DFT results

Formula & Space group & Theory & Result \\
\hline
Lu4Ti3O12 & R-3 & MACE-MPA-0 (machine-learned potential) & volume of the conventional unit cell (hexagonal axes, 57 atoms) 643.9 Å³; volume per atom 11.30 Å³ \\
In2HfTi2Mo4S14 & P21 & r²SCAN & volume of the conventional unit cell 1157 Å³; number of atoms in the cell 46 \\
Pd5AgBi & P4/mmm & r²SCAN & volume of the conventional unit cell (7 atoms) 123.3 Å³ \\
Cu3Mn3O8 spinel & P4332 & r²SCAN+U & volume of the conventional unit cell 571.2 Å³; number of atoms in the cell 56 \\
ZrTi2Fe3 & P4/mmm & r²SCAN & volume of the conventional unit cell (Z = 1) 87.84 Å³; volume per atom 14.64 Å³ \\
CsPbI2Br & Pnma & r²SCAN & volume of the conventional unit cell 920.2 Å³; number of atoms in the cell 20; volume per atom 46.01 Å³ \\
LiSrSb & Pnma & HSE06+D3 & volume of the conventional unit cell 304.1 Å³; number of formula units Z 4; volume per atom 25.34 Å³ \\
Mn5Co & Cmmm & r²SCAN & volume of the conventional unit cell (12 atoms) 163.0 Å³; volume per atom 13.58 Å³ \\
Zn2Nb2Se5 & P3m1 & r²SCAN+rVV10 & volume of the conventional unit cell (9 atoms) 190.2 Å³ \\
Li2YBiS4 & C2/m & GGA-PBEsol & volume of the conventional unit cell 323.5 Å³; number of atoms in the cell 16 \\
chalcopyrite CuInS2 & - & r²SCAN & volume of the conventional unit cell (Z = 4) 340.0 Å³ \\
MgScRhPt & F-43m & vdW-DF-C09 & volume of the conventional unit cell 253.5 Å³; number of atoms in the cell 16 \\
La2Hf2O7 pyrochlore & - & vdW-DF3-opt2 & volume of the conventional unit cell (88 atoms) 1245 Å³ \\
TiV2SiC4 & Pmm2 & PET-MAD-S 1.6 (machine-learned potential) & volume of the conventional unit cell 92.84 Å³; number of formula units Z 1; volume per atom 11.60 Å³ \\
TmBi2Se4Br & P4/mmm & GGA-PBEsol & volume of the conventional unit cell (8 atoms) 226.5 Å³ \\
SnGeTiO6 & P312 & rigid-ion Morse (force field) & volume of the conventional unit cell (9 atoms) 95.36 Å³ \\
fluorite-type SrCl2 & Fm-3m & rev-vdW-DF2 & volume of the conventional unit cell 337.0 Å³; number of atoms in the cell 12 \\
Ge2BiSbSe5 & Cm & PET-OMat-S (machine-learned potential) & volume of the conventional unit cell (18 atoms) 502.7 Å³ \\
AlSiS3 & P-31m & HSE06+D3 & volume of the conventional unit cell 198.5 Å³; number of formula units Z 2; volume per atom 19.85 Å³ \\
ordered Hg0.4Zn0.6S0.8Se0.2 & R3m & Stillinger-Weber (force field) & volume of the conventional unit cell (hexagonal axes, 30 atoms) 675.6 Å³ \\
chalcopyrite BeSiAs2 & I-42d & HSE & volume of the conventional unit cell 301.8 Å³; number of formula units Z 4 \\
Mo3Al3SiGe2 & C2 & GGA-PBEsol & volume of the conventional unit cell (Z = 2) 261.9 Å³; volume per atom 14.55 Å³ \\
BaMg2Sb2 & Fddd & DFT-LDA & volume of the conventional unit cell (40 atoms) 1253 Å³ \\
Dy2Se2S & Pnma & r²SCAN+rVV10 & volume of the conventional unit cell (Z = 4) 463.6 Å³ \\
Ba2CuS3 & P-6 & PET-OMat-S (machine-learned potential) & volume of the conventional unit cell (6 atoms) 213.6 Å³ \\
Pb2P2Te5 & P-3m1 & r²SCAN+rVV10+SOC & volume of the conventional unit cell (9 atoms) 261.9 Å³; volume per atom 29.10 Å³ \\
BaGe2O5 & Cmce & r²SCAN & volume of the conventional unit cell 786.6 Å³; number of formula units Z 8; volume per atom 12.29 Å³ \\
La5Sn2OSe & P4/mmm & r²SCAN+rVV10 & volume of the conventional unit cell (Z = 1) 268.0 Å³ \\
CaMo2O7 & P-1 & r²SCAN & volume of the conventional unit cell (Z = 2) 258.6 Å³ \\
Li2FeAlO4 & C2221 & r²SCAN+U & volume of the conventional unit cell (Z = 4) 352.0 Å³ \\
cubic SrHfO3 & - & WC & volume of the conventional unit cell (5 atoms) 69.20 Å³; volume per atom 13.84 Å³ \\
CsBaPtAu2 & Cmcm & r²SCAN & volume of the conventional unit cell 633.6 Å³; number of atoms in the cell 20 \\